* Cs2Rb2TeSe [Imma]: GGA-PBEsol cell volume 1173 Å³, number of formula units Z 4
* F6MoV [P312]: r2SCAN+U volume of the unit cell (Z = 1) 99.84 Å³, volume per atom 12.48 Å³
* Be2HgTe4Zn [I-4]: r2SCAN+rVV10 conventional cell volume 423.7 Å³, number of formula units Z 2
* GeSiTi2 [Pmmm]: GGA-PBE unit cell volume (4 atoms) 61.80 Å³